{"formula": "CdSiF6", "sg": "Fm-3m", "xc": "AM05", "frequency of the lowest Γ-point optical mode (negative values denote imaginary frequencies) [cm-1]": -54.97, "average ε∞": 1.969, "n∞ (orientational average)": 1.403, "birefringence (ne − no)": 0.000}
{"formula": "Ir2Zr2La", "sg": "No. 139", "case": "under an applied pressure of 1 GPa", "xc": "DFT (r2SCAN)", "frequency of the lowest Γ-point optical mode (negative values denote imaginary frequencies) [cm-1]": 74.86}
{"formula": "LuTlSSe", "sg": "P-6m2", "xc": "DFT (r2SCAN)", "frequency of the lowest Γ-point optical mode (negative values denote imaginary frequencies) [cm-1]": 32.29, "average ε∞": 7.145, "n∞ (orientational average)": 2.673, "birefringence (ne − no)": 0.142}
{"formula": "Sc2ZnGeO6", "sg": "R-3", "xc": "SevenNet-0 (machine-learned potential)", "frequency of the lowest Γ-point optical mode (negative values denote imaginary frequencies) [cm-1]": 116.4}
{"formula": "Al3CuTi2", "sg": "No. 166", "case": "+2.25% (11-20) biaxial strain", "xc": "MACE-MPA-0 (machine-learned potential)", "frequency of the lowest Γ-point optical mode (negative values denote imaginary frequencies) [cm-1]": 83.25}
{"formula": "ordered Cd0.75Hg0.25Te", "sg": "No. 160", "case": "uniaxially strained by +2.25% along [1-100], zero transverse strain", "xc": "PET-OMat-S (machine-learned potential)", "frequency of the lowest Γ-point optical mode (negative values denote imaginary frequencies) [cm-1]": 20.84}
{"formula": "Ag2SrSiS3Se", "sg": "No. 1", "xc": "DFT-PBEsol", "frequency of the lowest Γ-point optical mode (negative values denote imaginary frequencies) [cm-1]": 43.41}
{"formula": "Al2GaInN4", "sg": "No. 82", "case": "+3% biaxial strain parallel to (001), zero out-of-plane strain", "xc": "DFT (r2SCAN)", "frequency of the lowest Γ-point optical mode (negative values denote imaginary frequencies) [cm-1]": 181.3}
{"formula": "AgYPbS2Se", "sg": "No. 63", "case": "lattice parameters set to BaYAgS2Se values", "xc": "DFT-PBEsol", "frequency of the lowest Γ-point optical mode (negative values denote imaginary frequencies) [cm-1]": -47.86}
{"formula": "Mg2Pb2SSe3", "sg": "P3m1", "case": "on the lattice of Mg2Hg2SSe3", "xc": "DFT (r2SCAN)", "frequency of the lowest Γ-point optical mode (negative values denote imaginary frequencies) [cm-1]": -39.51}
{"formula": "PtN2O2", "sg": "R-3m", "xc": "SevenNet-l3i5+D3(BJ) (machine-learned potential)", "frequency of the lowest Γ-point optical mode (negative values denote imaginary frequencies) [cm-1]": -125.3}
{"formula": "CaAs3", "sg": "C2/m", "xc": "DFT-PBEsol", "frequency of the lowest Γ-point optical mode (negative values denote imaginary frequencies) [cm-1]": 54.18}